Mg₂SeS (space group No. 160)
functional: DFT-r2SCAN
K0: 54 GPa

BaYF5 (space group C2/c), (110) surface, ending in F over Ba, from the bulk band edges
functional: DFT-HSE06
surface ionisation energy: 8.90 eV

cesium peroxide (Cs₂O₂) (space group No. 71), Cl substituting for O, in the growth that favours it most
functional: r2SCAN+rVV10 with HSE06 band edges
formation energy ΔEf with the Fermi level at the center of the bandgap: 1.64 eV

Sr₂TbAlSe₅ (space group No. 36), electron trapped by its own lattice distortion
functional: r2SCAN+rVV10
remark: no self-trapped carrier was found
polaron binding energy: 0.00 eV